First-principles data

Crystal; Symmetry; System; Functional; Remark; Result
tetragonal SrV11As8O35; P4, #75; -; r2SCAN+U; -; "shear modulus 19 GPa; Young's modulus 46 GPa"
rhombohedral SrCuZn2; R3m, #160; -; r2SCAN; -; "mean Bader basin volume (Sr) 22.3 Å³; mean Bader basin volume (Cu) 20.8 Å³; mean Bader basin volume (Zn) 21.7 Å³"
hexagonal RbCsSc2S4; P-6m2, #187; -; PET-OMAD-S (machine-learned potential); -; lowest optical phonon at the zone centre (negative if imaginary) 56.47 cm⁻¹
MgGeTeO6; P-31c; N on O's site; DD-RSH-CAM; -; "transition level above valence band (+3/+2) 2.23 eV; transition level below conduction band (+3/+2) 4.36 eV; transition level above valence band (0/-1) 4.54 eV; transition level below conduction band (0/-1) 2.05 eV"
rhombohedral CrSnSe3; R-3, #148; -; r2SCAN; -; states at Fermi level with spin-orbit coupling 0.39 per eV per atom
trigonal Mn2Fe7; P-3m1, #164; -; r2SCAN; -; "reflectance (450 nm) 45 %; reflectance (550 nm) 47 %; reflectance (633 nm) 48 %; reflectance (650 nm) 48 %"
trigonal Mg2TeSe; P3m1, #156; H interstitial (H_i); r2SCAN+rVV10 with HSE06 band edges; -; "transition level above valence band (+1/-1) 1.33 eV; transition level below conduction band (+1/-1) 1.34 eV"
tetragonal Sr4CaS5; I4/mmm, #139; -; HSE06; -; "electronic permittivity 4.26; refractive index 2.06; birefringence 0.001; reflectance below the gap 0.121; electronic polarisability 32.8 Å³ per formula unit"
Ni7Sn2GeAs2; I4/mmm; -; r2SCAN; -; "mean Bader charge (Ni) -0.11 e; mean Bader charge (Sn) 0.41 e; mean Bader charge (Ge) 0.19 e; mean Bader charge (As) -0.12 e"
cubic V3Cr5; Im-3m, #229; neutral vanadium on the Cr site (next to 8 Cr), 32-atom supercell, Cr-rich conditions; PBEsol; -; defect formation energy 0.14 eV
rhombohedral LaCuO2; R-3m, #166; -; optB86b-vdW; -; density 5.40 g/cm³
monoclinic Ag7ZnAl4; C2/m, #12; -; r2SCAN; -; "width of hyperbolic range 0.00 eV; mean interband ε2 from 800 to 2500 nm 22"
monoclinic CoI3; C2/m, #12; under uniaxial strain of +1.6% in the [010] direction, other dimensions fixed; r2SCAN+rVV10; doubtful; mean electron mass 1.22 electron masses
monoclinic Fr2Ti2O5; C2/m, #12; calculated at 600 K; r2SCAN+U; -; "median speed (heat carriers along the worst direction) 1.5 km/s; median lifetime (heat carriers along the worst direction) 5.4 ps"
tetragonal La3Zn2Ga; P4/mmm, #123; -; r2SCAN; -; states at the Fermi level 0.97 per eV per atom
tetragonal La2Au3ZnSn4; P-4m2, #115; -; r2SCAN; -; "field gradient Vzz (La) 5.03 ×10²¹ V/m²; field gradient's asymmetry (La) 0.11; quadrupole coupling size (La) 25.1 MHz; highest NQR line (La) 5.37 MHz; field gradient Vzz (Zn) -4.33 ×10²¹ V/m²; field gradient's asymmetry (Zn) 0.00"
tetragonal vanadium(IV) oxide (VO2); I4/m, #87; calculated at 300 K; r2SCAN+U; -; "median speed (heat carriers along the worst direction) 3.4 km/s; median lifetime (heat carriers along the worst direction) 34 ps"
monoclinic La3YNi8; Cm, #8; neutral La-site vacancy (V_La) (next to 1 La, 12 Ni and 3 Y), 36-atom supercell; HSE12s; -; density of states within about 0.4 eV of the Fermi level 0.441 states/eV per atom
tetragonal Ti6Nb4CoPd; I4/mmm, #139; under biaxial strain of +1% in the (110) plane; r2SCAN; -; volume 16.4 Å³ per atom
orthorhombic KCu5Si3; Cmcm, #63; (010) surface plane; r2SCAN; -; work function 3.23 eV
orthorhombic Co5Ni; Cmmm, #65; -; PBEsol; -; bulk modulus 241 GPa
orthorhombic Sr2Cu3O5; Immm, #71; -; GW (G0W0 from r2SCAN); -; "quasiparticle weight at valence top 0.64; quasiparticle weight at conduction bottom 0.63"
Ba3InO; Imma; (010) surface; r2SCAN; -; adsorption energy of whole N2 in r2SCAN -1.10 eV
orthorhombic Cd4SeS3; Pmn2_1, #31; Se-site vacancy (V_Se); r2SCAN+rVV10 with HSE06 band edges; further charges may be stable; "zero phonon line (electron capture at charge +1) 1.40 eV; mean phonon energy (electron capture at charge +1) 11 meV; classical barrier to nonradiative capture (electron capture at charge +1) 0.01 eV"
Co4GaGe3; R3; -; r2SCAN+DMFT at 600 K with a fixed double counting; -; "magnetic ions' share of the states at the poorer edge of the gap by DMFT, taken as 0 if there is no gap or a wide band sets it 0.00 %; mean lasting moment of the Co atoms by DMFT 0.25 μB"
orthorhombic TaB(010) on TiO2(100) [P4_2/mnm]; -; -; r2SCAN+rVV10; this method failed a lab check: work of separation; work of separation 2.83 J/m²
monoclinic C8H8N2Se; P2_1/c, #14; -; r2SCAN+rVV10 shifted to the HSE06 gap; -; "refractive index at 589 nm (at 10° from c) 1.70; refractive index at 589 nm (along b) 1.93; refractive index at 589 nm (nearly perpendicular to the bc plane) 2.32"
orthorhombic PbUS3; Pnma, #62; -; r2SCAN+rVV10; -; "mean Bader charge (Pb) 1.07 e; mean Bader charge (U) 2.10 e; mean Bader charge (S) -1.06 e"
tetragonal YNiRuGe2; I-4m2, #119; -; r2SCAN; -; bulk modulus 140 GPa
orthorhombic In2GeSe2; Pnma, #62; -; r2SCAN+rVV10; -; energy of formation -0.48 eV per atom
triclinic C13H15BrNO5Re; P-1, #2; -; r2SCAN + SOC; -; "valence spin splitting 0.00 meV; valence spin splitting coefficient α 0.00 eV Å; conduction spin splitting 0.00 meV; conduction spin splitting coefficient α 0.00 eV Å"
orthorhombic Zn3ScS4; Cmmm, #65; at the lattice parameters of Mg3ScS4; HSE06; -; density of states within about 0.2 eV of the Fermi level 0.288 states/eV per atom